Computed values

crystal & symmetry & functional & volume V after geometry optimisation with a machine-learned force field [Å3/atom] & ML-potential energy of formation for structures optimised with the same potential [eV/atom] & machine-learned force field energy above the hull of competing phases at MLFF-optimised geometries [meV per atom] \\
\hline
AuO & P21/c & the learned potential PET-MAD, at its own relaxed structure and not DFT's & 14.79 & -0.095 & 28 \\
Mo2SiO6 & Pnma & the learned potential PET-MAD, at its own relaxed structure and not DFT's & 11.26 & -2.312 & 102 \\